Simulation summary

HSE predicts that MoVGe4 in C2/m, No. 12 has a conventional cell volume of 174.7 Å³ and a number of formula units Z of 2.
PBEsol+D3 predicts that wurtzite BAs in P63mc has a conventional cell volume (Z = 2) of 53.74 Å³.
GGA-PBEsol gives TiCdBr6 in R-3, No. 148 a conventional cell volume (hexagonal axes) of 648.2 Å³ and a number of formula units Z of 3.
r2SCAN+rVV10 predicts that Au2GdKSb2 in P-3m1, No. 164 has a conventional cell volume of 166.4 Å³ and a number of formula units Z of 1.
optB86b-vdW predicts that Y2NH2 in P-3m1, No. 164 has a conventional cell volume (5 atoms) of 63.00 Å³.
revPBE gives AgPdI3O9 in P-1, No. 2 (remark: it relaxed far from the starting structure) a conventional cell volume (Z = 2) of 567.8 Å³.
SevenNet-l3i5 (machine-learned potential) predicts that Ag2RuZr in I4/mmm, No. 139 has a conventional cell volume (8 atoms) of 142.0 Å³.
r2SCAN+rVV10 gives ZrZn2S4 in Cm, No. 8 a conventional cell volume (42 atoms) of 864.8 Å³ and a volume per atom of 20.59 Å³.
optB86b-vdW gives 4H-SnSe2 a conventional cell volume of 157.1 Å³ and a number of formula units Z of 2.
OFR2 gives HgLi2GeS3Se in Cm, No. 8 a conventional cell volume (Z = 2) of 345.4 Å³.
GGA-PBEsol predicts that Mg3HgSe4 in R-3m has a conventional cell volume (hexagonal axes) of 505.4 Å³ and a number of formula units Z of 3.
DFT-LDA gives NiTaTe5 in Cmcm, No. 63 a conventional cell volume (28 atoms) of 702.5 Å³ and a volume per atom of 25.09 Å³.